Computed values

Pt (space group R-3m, no. 166), +2% (0001) biaxial strain
functional: HSE06 hybrid DFT
density of states within about 0.2 eV of the Fermi level: 1.333 states/eV per atom
mean Fermi velocity: 4.681 10⁵ m/s
mean in-plane stress, positive in tension: 6.891 GPa

ordered Hf0.75Ti0.25N (space group P4/mmm, no. 123), neutral titanium antisite on the hafnium site (site 2 of 2), simulation box of 32 atoms
functional: r2SCAN meta-GGA
density of states within about 0.4 eV of the Fermi level: 0.381 states/eV per atom

ZnNi3La3 (space group Cmcm, no. 63), dilute Cu impurity
functional: r2SCAN meta-GGA
remark: it replaces Ni
heat of solution at saturation: 0.07 eV
change of volume: 3.9 Å³ per solute atom

In6Ga2Sn (space group C2/m)
functional: r2SCAN meta-GGA
remark: elastically unstable
elastic constant (C46): 3.6 GPa